Calculated properties

Task: estimate the r2SCAN+D4 result for Ba2Sr2P2O (space group I4/mmm, no. 139).
Answer: unit-cell volume 396.1 Å³, number of atoms in the cell 14 and volume per atom 28.29 Å³

Task: estimate the DFT (PBEsol) result for GeSc2Te4 (space group I-4, no. 82).
Answer: unit-cell volume (Z = 2) 492.2 Å³